BiCu3Cr4O12 (Im-3) | r2SCAN meta-GGA | mean Cr spin moment together with the spin it induces in its surroundings: 1.5 μB
C4H8CdO6 (P21/c, monoclinic) | r2SCAN+rVV10 shifted to the HSE06 gap | long-wavelength limit of the optical refractive index n∞: 1.58 | high-frequency dielectric constant ε∞: 2.48 | real refractive index (589 nm): 1.59 | long-wavelength Δn: 0.145 | birefringence at 589 nm: 0.153 | Abbe number (νd): 60
Sr6Sc2Al4O15 (C2, monoclinic), iron at the scandium position (Fe(Sc)), growth conditions giving the lowest defect formation energy | r2SCAN with HSE06 band edges | formation energy (charge 0, Fermi level at VBM): 0.75 eV | formation energy (charge -1, Fermi level at VBM): 4.34 eV | formation energy (charge -2, Fermi level at VBM): 10.08 eV | formation energy (charge -3, Fermi level at VBM): 15.42 eV
Li3LaPo3 (R-3) | r2SCAN+rVV10 | mean Bader effective charge QB of Li: 0.88 e | mean Bader effective charge QB of La: 1.68 e | mean Bader effective charge QB of Po: -1.44 e
Ca3IrO6 (P21/c, monoclinic) | r2SCAN meta-GGA | u_rms(O) along a at 298 K: 0.091 angstrom | root-mean-square displacement of oxygen atoms along b at 298 K: 0.088 angstrom | O c-axis RMS displacement at 298 K: 0.094 angstrom
Hf2ZrIrAu2Ga3 (Amm2, orthorhombic) | r2SCAN meta-GGA | imaginary part of the interband dielectric function at 0.5 eV: 39 | imaginary part of the interband dielectric function at 0.75 eV: 37 | imaginary part of the interband dielectric function at 1 eV: 33 | imaginary part of the interband dielectric function at 1.25 eV: 23 | imaginary part of the interband dielectric function at 1.5 eV: 19 | imaginary part of the interband dielectric function at 2 eV: 18
YFe3 (R-3m, rhombohedral) | r2SCAN meta-GGA | modulus of rigidity: 55.2 GPa | Young's modulus: 142 GPa | ν: 0.28 | density: 6.75 g/cc | bulk modulus B: 109 GPa | universal elastic anisotropy index: 0.14
MnFe4B2P (Fmmm, orthorhombic) | PBEsol+DMFT | largest lasting magnetic moment of any d shell in the paramagnetic regime: 1.615 μB | largest instantaneous d-shell moment m_inst: 2.405 μB
Ba2YAlS5 (Cmc21, orthorhombic) | r2SCAN+rVV10 | u_rms(Al) along a at 298 K: 0.092 angstrom | root-mean-square displacement of aluminum atoms along b at 298 K: 0.098 angstrom | Al c-axis RMS displacement at 298 K: 0.108 angstrom | u_rms(S) along a at 298 K: 0.093 angstrom | root-mean-square displacement of sulfur atoms along b at 298 K: 0.104 angstrom | S c-axis RMS displacement at 298 K: 0.106 angstrom
lanthanum hexaboride (LaB6) (Pm-3m, cubic), using the CaB6 cell parameters | PET-OMat-S (machine-learned potential) | GH: 122.6 GPa | VRH-averaged elastic modulus E: 297.4 GPa | second-order elastic constant C11: 463.7 GPa | second-order elastic constant C12: 27.59 GPa | second-order elastic constant C44: 81.66 GPa | ν_VRH: 0.213 [experimental value: unstrained LaB6 (Pm-3m): Young's modulus = 393 GPa, C11 = 453.3 GPa (single crystal, 300 K, sound velocity), C12 = 18.2 GPa (single crystal, 300 K, sound velocity), C44 = 90.1 GPa (single crystal, 300 K, sound velocity), Poisson's ratio = 0.2]
ordered MoAs0.75P0.25 (Pm, monoclinic), silicon at the arsenic position (Si(As)) (site 1 of 3), substitution level 1/12 | SevenNet-0 (machine-learned potential) | ΔE_sub: -0.19 eV
C16H15Br3S2 (P-1) | r2SCAN+rVV10 | NN C–H separation: 1.08 angstrom | C–C nearest-neighbor distance: 1.36 angstrom | NN C–S separation: 1.72 angstrom | NN C–Br separation: 1.86 angstrom